Computed values

We ran RPBE on the (10-12) surface of Ni5P4 (space group P63mc) and found that its adsorption energy of C by RPBE is 2.636 eV, its adsorption energy of CH3 by RPBE is 0.29 eV and its adsorption energy of C less that of CH3 by RPBE is 2.35 eV.

When cubic ThCu<sub>4</sub>Ag (311) (space group F-43m, #216) is calculated with RPBE, the adsorption energy of C by RPBE is 2.45 eV.